Simulation summary

formula & symmetry & functional & remark & result \\
\hline
Pd$_{5}$Au$_{2}$Sn & I4/mmm, #139 & r2SCAN & metallic, and in good metals electrons carry most of the heat & Pugh ratio (K/G) 3.47; v$_{l}$ 4.15 km s⁻¹; transverse sound velocity 1.89 km s⁻¹; average sound speed v$_{avg}$ 2.13 km s⁻¹; Θ$_{D}$ 252 K; minimum phonon thermal conductivity 0.69 W m⁻¹ K⁻¹ \\
trigonal MgCl$_{2}$ (0001)/cubic Si (110) interface & - & r2SCAN+rVV10 & - & work of separation W$_{sep}$ 0.141 J/m^2; d$_{min}$ (film–substrate) 3.49 Å; interface dipole potential step ΔV -0.309 eV \\